Simulation summary

We ran RPBE on the La-Cu-Al compound LaCu₄Al₂ (Pnma) (slab: large) and found that its ΔE_Cl (RPBE) is -1.823 eV.